Computed values

tetragonal AgIr<sub>2</sub>F<sub>11</sub> (space group I4/mcm) / r²SCAN / minimum iridium–fluorine bond distance d<sub>min</sub>: 1.84 angstrom / minimum silver–fluorine bond distance d<sub>min</sub>: 2.53 angstrom
trigonal TaPtSe<sub>2</sub>Te<sub>2</sub> (space group P-3m1) / vdW-DF-cx / D(E) averaged from about 0.2 eV below to about 0.2 eV above E<sub>F</sub>: 0.430 states/eV per atom
BaMgCo4P4 (space group P4/mmm), double counting: fixed, bands: pbesol, kelvin: 600 / PBEsol+DMFT at 600 K with a fixed double counting, paramagnetic / DMFT gap in the paramagnetic phase: 0.0 eV / DMFT mass renormalization: 1.38 / DMFT Sommerfeld coefficient C<sub>el</sub>/T per formula unit: 28.6 mJ/(mol K²) / maximum persistent local magnetic moment along one axis in the paramagnetic state (DMFT): 0.23 μ_B / largest instantaneous local magnetic moment along one axis from DMFT: 1.37 μ_B
tetragonal Cu<sub>3</sub>Au<sub>4</sub>Al (space group I4/mmm) / r²SCAN / average Bader charge of Cu: 0.35 e / average Bader charge of Au: -0.75 e / average Bader charge of Al: 1.98 e